[r2SCAN+U+rVV10] potassium nickel chloride K2NiCl4 (I4/mmm): modulus of elasticity in shear = 13.6 GPa, elastic modulus (E) = 35.6 GPa, Poisson coefficient = 0.30, crystallographic density Dx = 2.64 g cm⁻³, bulk modulus = 30.2 GPa, A^U = 1.3
[r2SCAN+rVV10] Ca2(CN2)I2 (C2/m): modulus of elasticity in shear = 11 GPa, elastic modulus (E) = 27 GPa
[r2SCAN] MoGeSi (Cmcm): modulus of elasticity in shear = 171 GPa, elastic modulus (E) = 398 GPa
[r2SCAN] calcium bismuth vanadium oxide Ca2BiVO6 (Cmc21): modulus of elasticity in shear = 31.7 GPa, elastic modulus (E) = 82.4 GPa, Poisson coefficient = 0.30, crystallographic density Dx = 4.93 g cm⁻³, bulk modulus = 63.5 GPa, A^U = 1.5